crystal & space group & method & result \\
\hline
trigonal AsS$_2$ & P$\bar{3}$m1 & OFR2 & cell volume (Z = 1) 61.04 Å³ \\
tetragonal SnBa$_4$As$_4$ & P4$_2$/nmc & r2SCAN+rVV10 & unit cell volume (Z = 2) 629.6 Å³ \\
monoclinic PtPd$_5$C$_2$ & C2 & MACE-MPA-0 (machine-learned potential) & volume of the unit cell 217.9 Å³; number of formula units Z 2; volume per atom 13.62 Å³ \\
Co2FeSi & Fm-3m & MACE-MPA-0 (machine-learned potential) & cell volume 177.0 Å³; number of atoms in the cell 16; volume per atom 11.07 Å³ \\
orthorhombic CdTbCsSe$_3$ & Cmcm & vdW-DF2 & unit cell volume 832.3 Å³; number of formula units Z 4; volume per atom 34.68 Å³ \\
K2Ag2Cd & R-3m & DFT (r2SCAN) & volume of the conventional unit cell (hexagonal axes) 601.4 Å³; number of atoms in the cell 15 \\
monoclinic W$_4$SSe$_7$ & Pm & GFN1-xTB (tight binding) & volume of the conventional unit cell 223.1 Å³; number of formula units Z 1 \\
BaLu2O4 & Cmcm & DFT (r2SCAN) & cell volume 423.1 Å³; number of atoms in the cell 28; volume per atom 15.11 Å³ \\
Fe4NiAu2 & I4/mmm & DFT (r2SCAN) & unit cell volume (Z = 2) 189.1 Å³ \\
CuGaO2 & I4mm & r2SCAN+D3(BJ) & volume of the unit cell (8 atoms) 101.1 Å³ \\
TiZr3Mo2C3 & P3m1 & DFT (PBEsol) & volume of the conventional unit cell (Z = 1) 129.8 Å³ \\
orthorhombic ScLuO$_2$BrCl & Pmm2 & SevenNet-l3i5+D3(BJ) (machine-learned potential) & volume of the conventional unit cell (6 atoms) 122.3 Å³; volume per atom 20.39 Å³ \\
TiPtBi & R-3m & r2SCAN+rVV10 & unit cell volume (hexagonal axes, 18 atoms) 418.1 Å³ \\
Ca2AsCl & R-3m & r2SCAN+rVV10 & unit cell volume (hexagonal axes) 313.4 Å³; number of atoms in the cell 12 \\
tetragonal BaNa$_2$SiS$_4$ & I$\bar{4}$2m & mBEEF & cell volume V (Z = 2) 398.6 Å³ \\
GeSc2SeTe3 & Imm2 & PET-OMat-S (machine-learned potential) & unit cell volume 394.9 Å³; number of formula units Z 2; volume per atom 28.21 Å³ \\
monoclinic SnZnAg$_2$SeS$_3$ & Cm & DFT (r2SCAN) & unit cell volume (16 atoms) 379.0 Å³ \\
monoclinic ZrHf$_2$O & Cc & r2SCAN+rVV10 & volume of the conventional unit cell 276.3 Å³; number of atoms in the cell 16; volume per atom 17.27 Å³ \\
AgCd & Pm-3m & DFT (PBEsol) & conventional cell volume 36.26 Å³; number of formula units Z 1 \\
triclinic Nb$_2$O$_5$ & P$\bar{1}$ & PET-OMAD-S+D3(BJ) (machine-learned potential) & cell volume 87.29 Å³; number of formula units Z 1 \\
orthorhombic Ni$_4$PtMn$_3$ & Cmmm & r2SCAN+rVV10 & unit cell volume 196.4 Å³; number of formula units Z 2; volume per atom 12.28 Å³ \\
orthorhombic BiInCu$_6$ & Pmm2 & DFT (LDA) & unit cell volume (Z = 1) 112.6 Å³; volume per atom 14.07 Å³ \\
tetragonal ZnSnO$_2$ & P4/nmm & DFT (LDA) & cell volume V 128.5 Å³; number of atoms in the cell 8 \\
BaVNiSb2 & I-4m2 & DFT (PBEsol) & conventional cell volume (Z = 2) 240.3 Å³ \\